Calculated properties

We ran EV93 on LuVO4 (space group Cmcm) and found that its mean electronic relative permittivity is 3.850 and its long-wavelength refractive index (mean over directions) is 1.962.
When KRbLaYTe2S2 (space group #10) is calculated with DFT (r2SCAN), the mean electronic relative permittivity is 4.956 and the long-wavelength refractive index (mean over directions) is 2.226.